intermetallic Co₃Ag in Pmmn by PBE (remark: another spin order may be lower) → magnetic moment 5.08 μB per formula unit
CsCl-type FeV by TM → magnetic moment 0.79 μB per formula unit
rubidium lead fluoride (Rb₂PbF₆) in P31c by r2SCAN → magnetic moment 0.00 μB per formula unit
lanthanum dysprosium copper sulfide (La₂DyCuS₅) in Cmc2₁ by PBE (remark: 4f moments left out) → magnetic moment 0.00 μB per formula unit
lanthanum yttrium tantalum oxide (La₂YTa₃O₁₂) in C2/c by HSEsol → magnetic moment 0.00 μB per formula unit
NiLuYbBaO₅ in Imm2 by PBEsol (remark: 4f moments left out; another spin order may be lower) → magnetic moment 1.12 μB per formula unit
intermetallic CrCo₂Ni₂ in C2/m by PBEsol+SOC (remark: doubtful; another spin order may be lower) → magnetic moment 2.23 μB per formula unit
NbIrTi₆Sr₁₆O₃₂ in P1̄ by r2SCANh → magnetic moment 0.00 μB per formula unit
CuAlI4 in P-42c by HSE06 → magnetic moment 0.00 μB per formula unit
intermetallic Li₆LaCeBi₄ in C2/m by r2SCAN (remark: another spin order may be lower) → magnetic moment 1.00 μB per formula unit
Al₂In₂Si₃O₁₀ in Fdd2 by r2SCAN → magnetic moment 0.00 μB per formula unit
cadmium manganese oxide (CdMn₂O₃) in Cc by r2SCAN+U → magnetic moment 0.00 μB per formula unit
intermetallic Fe₂MnPt₂Ni in P4mm by HSE06 (remark: not the ground state) → magnetic moment 12.06 μB per formula unit
intermetallic FeSn₂ in Fddd by BLYP → magnetic moment 1.89 μB per formula unit
CdGeSe2 in Pnma by r2SCAN → magnetic moment 0.00 μB per formula unit
TiO₂-II by r2SCAN+U → magnetic moment 0.00 μB per formula unit
Tl2Ge5S6 in P21/c by vdW-DF3-opt2 → magnetic moment 0.00 μB per formula unit
LaIn5 in Cmmm by r2SCAN+rVV10 → magnetic moment 0.00 μB per formula unit
intermetallic MnPdPtZn in I4̄m2 by r2SCAN → magnetic moment 0.00 μB per formula unit
B20-type MnGe by PBEsol (remark: other calculations of this phase find no net moment) → magnetic moment 2.00 μB per formula unit
cesium silver titanium telluride (Cs₂Ag₂TiTe₄) in P4₂/mcm by PBE → magnetic moment 0.00 μB per formula unit
iron gallium nitride (FeGaN₂) in Pna2₁ by r2SCAN → magnetic moment 0.00 μB per formula unit
HgLi₂SiSe₄ in I4̄2m by r2SCAN+rVV10 → magnetic moment 0.00 μB per formula unit
intermetallic Ti₆GaAl₅ in P2/m by r2SCAN → magnetic moment 0.00 μB per formula unit